Simulation summary

formula	symmetry	theory	remark	result
monoclinic MgAu2HfO4	P2/m, No. 10	DFT-r2SCAN	-	conventional cell volume 108.5 Å³; number of formula units Z 1
BaAl6Ge2	P4/mmm	DFT-PBEsol	-	conventional cell volume (Z = 1) 179.5 Å³; volume per atom 19.94 Å³
trigonal Ta3CrAl2C2	P3m1, No. 156	SOGGA	-	conventional cell volume 106.4 Å³; number of formula units Z 1
CuGe4P3	Amm2	DFT-r2SCAN	-	conventional cell volume (16 atoms) 320.2 Å³; volume per atom 20.01 Å³
trigonal Mg2ZnO3	P-3m1, No. 164	DFT-r2SCAN	-	conventional cell volume 133.1 Å³; number of atoms in the cell 12
monoclinic YSc5P6	C2/m, No. 12	DFT-r2SCAN	-	conventional cell volume 468.0 Å³; number of formula units Z 2
rhombohedral In6PAs5	R3, No. 146	DFT-r2SCAN	-	conventional cell volume (hexagonal axes, Z = 3) 1008 Å³
trigonal KGaSnSi4P2	P3m1, No. 156	r²SCAN+rVV10	-	conventional cell volume 205.5 Å³; number of atoms in the cell 9
orthorhombic La3CoSi2	Pnma, No. 62	DFT-r2SCAN	-	conventional cell volume (Z = 4) 611.3 Å³
rhombohedral Al2O3	R3m, No. 160	DFT-PBEsol	-	conventional cell volume (hexagonal axes, 15 atoms) 135.9 Å³
tetragonal Sn2SSe	I41/amd, No. 141	SCAN	-	conventional cell volume (16 atoms) 412.0 Å³
orthorhombic ZrWSi	Fmmm, No. 69	r²SCAN+SOC	-	conventional cell volume (24 atoms) 391.5 Å³; volume per atom 16.31 Å³
monoclinic Pt8Zn3	C2/m, No. 12	PET-OMAD-S (machine-learned potential)	-	conventional cell volume 320.5 Å³; number of formula units Z 2; volume per atom 14.57 Å³
MgCuPI	R3m	DFT (LDA)	-	conventional cell volume (hexagonal axes) 262.5 Å³; number of atoms in the cell 12; volume per atom 21.88 Å³
trigonal YPd2As2	P-3m1, No. 164	DFT-PBEsol	-	conventional cell volume 95.27 Å³; number of formula units Z 1
orthorhombic GaAlP2	Pmc21, No. 26	GFN1-xTB (tight binding)	-	conventional cell volume 175.4 Å³; number of atoms in the cell 8
trigonal PtRuCu2Al6	P3m1, No. 156	DFT-PBEsol	-	conventional cell volume (10 atoms) 152.6 Å³
orthorhombic Hf2TiMoN2	Amm2, No. 38	PET-OMAD-S (machine-learned potential)	-	conventional cell volume (Z = 2) 161.7 Å³
tetragonal RuNiCuAl2	I4mm, No. 107	DFT-PBEsol	-	conventional cell volume 123.2 Å³; number of atoms in the cell 10
hexagonal Cu6MgAl	P-6m2, No. 187	PET-OMAD-S (machine-learned potential)	-	conventional cell volume (Z = 1) 98.93 Å³
orthorhombic MgNiFeO(PO4)2	Pnma, No. 62	r²SCAN+U	-	conventional cell volume 617.1 Å³; number of formula units Z 4; volume per atom 11.02 Å³
orthorhombic W3CoB3	Cmcm, No. 63	revTPSS	-	conventional cell volume (28 atoms) 283.1 Å³
monoclinic InGa3O6	Cm, No. 8	r²SCAN+rVV10	-	conventional cell volume 228.2 Å³; number of formula units Z 2; volume per atom 11.41 Å³
orthorhombic Cs2CoO3	Cmcm, No. 63	r²SCAN+U	-	conventional cell volume (24 atoms) 537.1 Å³
monoclinic Ti2MoAl3	P2/m, No. 10	r²SCAN+D3(BJ)	-	conventional cell volume 91.98 Å³; number of formula units Z 1; volume per atom 15.33 Å³
tetragonal WO3	P4/nmm, No. 129	PET-OMat-S (machine-learned potential)	doubtful	conventional cell volume 114.8 Å³; number of atoms in the cell 8
monoclinic Ca2La4CoNi3	Cm, No. 8	DFT-HSE06	-	conventional cell volume (Z = 2) 533.1 Å³
HgPdF6	R-3	DFT-r2SCAN	-	conventional cell volume (hexagonal axes, Z = 3) 332.9 Å³; volume per atom 13.87 Å³
tetragonal ScHfZr2N	P4/mmm, No. 123	DFT-r2SCAN	-	conventional cell volume (5 atoms) 94.16 Å³
hexagonal ScAgO2	P63/mmc, No. 194	DFT-PBE	-	conventional cell volume (Z = 2) 113.4 Å³
orthorhombic HfTi3Si4	Pmn21, No. 31	PW91	-	conventional cell volume 249.8 Å³; number of formula units Z 2
Cs2TiBr3I3	R3m	SevenNet-l3i5 (machine-learned potential)	-	conventional cell volume (hexagonal axes) 1135 Å³; number of atoms in the cell 27